Simulation summary

PET-OMat-S (machine-learned potential) predicts that MgCN₂ (R-3m) has a volume of the conventional unit cell (hexagonal axes, 12 atoms) of 134.4 Å³. r²SCAN+rVV10 gives YCuAlP (R3m) a volume of the conventional unit cell (hexagonal axes) of 432.5 Å³, a number of formula units Z of 6 and a volume per atom of 18.02 Å³. PBE gives H₃B₇O₉ (R3) a volume of the conventional unit cell (hexagonal axes) of 1518 Å³ and a number of formula units Z of 3. PBEsol gives InGaTe₂ (R-3m) a volume of the conventional unit cell (hexagonal axes) of 321.4 Å³, a number of formula units Z of 3 and a volume per atom of 26.78 Å³. PBE gives W₃Re (P4₂/mmc) a volume of the conventional unit cell (8 atoms) of 128.3 Å³. r²SCAN predicts that CsRb₃Tl₂F₆ (C2/m) has a volume of the conventional unit cell (24 atoms) of 550.8 Å³. r²SCAN gives CuMnTeO₆ (P4₂nm) a volume of the conventional unit cell of 185.9 Å³ and a number of formula units Z of 2. r²SCAN+rVV10 gives LaRuBr (P-3m1) a volume of the conventional unit cell of 170.9 Å³ and a number of formula units Z of 2.